Q: What does r2SCAN with HSE06 band edges give for NiSi on BeTe(110) (remark: this method failed a lab check: a barrier's change between two contacts on one III–V crystal; this method failed a lab check: a barrier's change between two nitrides or other such compounds on Si or Ge)?
A: The electron injection barrier is 1.87 eV and the hole injection barrier is 0.543 eV.

Task: estimate the r2SCAN+rVV10 with HSE06 band edges result for single-layer MoS2 contacted by Ru(10-11) (remark: this method failed a lab check: a barrier's change between two contacts, against spectra).
Answer: electron injection barrier 0.896 eV and hole injection barrier 1.182 eV

Q: What does r2SCAN+rVV10 with HSE06 band edges give for an As(0001) [R-3m] contact to MgAl2Se4(0001) [R-3m] (remark: this method failed a lab check: a barrier's change between two metals on one substrate)?
A: The electron injection barrier is 1.06 eV and the hole injection barrier is 0.89 eV.

Task: estimate the r2SCAN+rVV10 with HSE06 band edges result for a MoO2(001) [P42/mnm] contact to PtS(101) [P42/mmc] (remark: this method failed a lab check: a barrier's change between two metals on one substrate).
Answer: electron injection barrier 0.90 eV and hole injection barrier 0.67 eV

Task: estimate the r2SCAN+rVV10 with HSE06 band edges result for a TiN(100) [Fm-3m] contact to CuInTe2(001) [I-42d] (remark: this method failed a lab check: a barrier's change between two metals on one substrate).
Answer: electron injection barrier 0.791 eV and hole injection barrier 0.0399 eV

Task: estimate the r2SCAN+rVV10 with HSE06 band edges result for a La(0001) [P63/mmc] contact to ZnF2(100) [P42/mnm] (remark: this method failed a lab check: a barrier's change between two metals on one substrate).
Answer: electron injection barrier 0.08 eV and hole injection barrier 6.07 eV

Q: What does r2SCAN+rVV10 with HSE06 band edges give for a ScRh3(100) [Pm-3m] contact to Rb2CaH4(001) [I4/mmm] (remark: this method failed a lab check: a barrier's change between two metals on one substrate)?
A: The electron injection barrier is 0.572 eV and the hole injection barrier is 3.85 eV.

Task: estimate the r2SCAN+rVV10 with HSE06 band edges result for a Ba3SnO(100) [Pm-3m] contact to InGaAs2(100) [P-4m2] [zincblende (110)] (remark: this method failed a lab check: a barrier's change between two metals on one substrate).
Answer: electron injection barrier -0.09 eV and hole injection barrier 0.65 eV

Q: What does r2SCAN with HSE06 band edges give for TiAl in contact with InAlP2(110) (remark: this method failed a lab check: a barrier's change between two contacts on one III–V crystal; this method failed a lab check: a barrier's change between two nitrides or other such compounds on Si or Ge)?
A: The electron injection barrier is 0.75 eV and the hole injection barrier is 1.48 eV.

Task: estimate the r2SCAN+rVV10 with HSE06 band edges result for Pnnm CuSe2(101) on P-4m2 InGaSb2(001) [zincblende (100)] (remark: this method failed a lab check: a barrier's change between two metals on one substrate).
Answer: electron injection barrier 0.37 eV and hole injection barrier -0.26 eV

Task: estimate the r2SCAN+rVV10 with HSE06 band edges result for a SrPd5(0001) [P6/mmm] contact to InSe(0001) [P-6m2] (remark: this method failed a lab check: a barrier's change between two metals on one substrate).
Answer: electron injection barrier -0.124 eV and hole injection barrier 1.23 eV

Q: What does r2SCAN+rVV10 with HSE06 band edges give for a Pd4S(100) [P-421c] contact to LaCuOSe(101) [P4/nmm] (remark: this method failed a lab check: a barrier's change between two metals on one substrate)?
A: The electron injection barrier is 1.79 eV and the hole injection barrier is 0.83 eV.

Task: estimate the r2SCAN with HSE06 band edges result for Al in contact with ZnSe(110) (remark: this method failed a lab check: a barrier's change between two contacts on one III–V crystal; this method failed a lab check: a barrier's change between two nitrides or other such compounds on Si or Ge).
Answer: electron injection barrier 0.43 eV and hole injection barrier 1.86 eV
Measurements on Al on ZnSe find a Schottky barrier for electrons of 0.76 eV (300 K) and a Schottky barrier for holes of 1.94 eV (interface Fermi level relative to valence band maximum).

Task: estimate the r2SCAN+rVV10 with HSE06 band edges result for P-3m1 ZrTe2(0001) on P-3m1 CaZn2As2(0001) (remark: this method failed a lab check: a barrier's change between two metals on one substrate).
Answer: electron injection barrier 1.39 eV and hole injection barrier -0.180 eV

Task: estimate the r2SCAN with HSE06 band edges result for PtSn in contact with GaSb(100) (remark: this method failed its lab check).
Answer: electron injection barrier 0.40 eV and hole injection barrier 0.14 eV

Q: What does r2SCAN with hybrid band edges give for amorphous Si0.8Y0.2O1.9 on GaN (remark: a learned potential made the glass; this method failed a lab check: barrier for electrons)?
A: The CBO (Si0.8Y0.2O1.9 relative to GaN) is 3.501 eV.

Q: What does r2SCAN with HSE06 band edges give for MgIn in contact with Si(110) (remark: this method failed its lab check)?
A: The electron injection barrier is 0.54 eV and the hole injection barrier is 0.58 eV.

Q: What does r2SCAN+rVV10 with HSE06 band edges give for a WSi2(110) [I4/mmm] contact to InGa3N4(010) [Cm] [wurtzite (11-20)] (remark: this method failed a lab check: a barrier's change between two metals on one substrate)?
A: The electron injection barrier is 0.116 eV and the hole injection barrier is 2.07 eV.

Q: What does r2SCAN with HSE06 band edges give for RhPb2 in contact with AlGaN2(000-1) (remark: this method failed its lab check)?
A: The electron injection barrier is 2.84 eV and the hole injection barrier is 1.35 eV.

Q: What does r2SCAN with HSE06 band edges give for Zr5Si3 in contact with InGaP2(110) (remark: this method failed a lab check: a barrier's change between two contacts on one III–V crystal; this method failed a lab check: a barrier's change between two nitrides or other such compounds on Si or Ge)?
A: The electron injection barrier is 0.567 eV and the hole injection barrier is 1.17 eV.

Q: What does r2SCAN+rVV10 with HSE06 band edges give for P21/m Nb2Se3(10-1) on Ia-3 Lu2O3(100) (remark: this method failed a lab check: a barrier's change between two metals on one substrate)?
A: The electron injection barrier is 2.02 eV and the hole injection barrier is 3.69 eV.

Q: What does r2SCAN+rVV10 with HSE06 band edges give for single-layer α-In2Se3 (tetrahedral In down) contacted by Sn(101) (remark: this method failed a lab check: a barrier's change between two contacts, against spectra)?
A: The electron injection barrier is 0.324 eV and the hole injection barrier is 1.213 eV.

Q: What does r2SCAN with HSE06 band edges give for WN on Si(110) (remark: this method failed its lab check)?
A: The electron injection barrier is 0.35 eV and the hole injection barrier is 0.77 eV.

Task: estimate the r2SCAN+rVV10 with HSE06 band edges result for an Ag(100) [Fm-3m] contact to RbCaF3(100) [Pm-3m] (remark: this method failed a lab check: a barrier's change between two metals on one substrate).
Answer: electron injection barrier 3.62 eV and hole injection barrier 5.10 eV